{"compound": "KCuNiF₆", "space_group": "F4̄3m, no. 216", "method": "r²SCAN", "conventional cell volume (Z = 4) [Å³]": 459.7, "volume per atom [Å³]": 12.77}
{"compound": "Al2S3", "space_group": "C2/m", "method": "PBEsol", "conventional cell volume [Å³]": 371.8, "number of formula units Z": 4, "volume per atom [Å³]": 18.59}
{"compound": "Ba₂Zr₆PCl₁₇", "space_group": "I4/m, no. 87", "method": "r²SCAN+rVV10", "conventional cell volume (Z = 2) [Å³]": 1310}
{"compound": "Nb₃SnC₂", "space_group": "P6₃/mmc, no. 194", "method": "r²SCAN", "conventional cell volume [Å³]": 171.0, "number of formula units Z": 2}